DFT results

compound & symmetry & theory & remark & total magnetic moment [μB per formula unit] \\
\hline
Na2Li(NO3)3 & Cc, no. 9 & r2SCAN & - & 0.00 \\
KGeCl3 & P2_13, no. 198 & r2SCAN+rVV10 & - & 0.00 \\
SrMnGe & P4/nmm, no. 129 & EV93 & other calculations of this phase find no net moment & 2.25 \\
B2 ZnMn & Pm-3m, no. 221 & AM05 & other calculations of this phase find no net moment & 3.15 \\
FeAlF6 & R-3, no. 148 & r2SCAN+U & - & 0.00 \\
rutile CrO2 & P42/mnm & HSE12s & not the ground state & 0.00 \\
Hf2FeCu & Fm-3m, no. 225 & r2SCAN & - & 0.37 \\
Hf4SiN3 & P63/mmc & PBEsol & - & 0.00 \\
CoCu2Ni & C2/m, no. 12 & PBEsol & another spin order may be lower & 1.85 \\
Ag2F5 & C2/c, no. 15 & r2SCAN & - & 0.00 \\
MnPd2Co3 & C2/m, no. 12 & HISS & another spin order may be lower & 11.07 \\
La16CuAu23Al7I & P1 & r2SCAN & - & 0.00 \\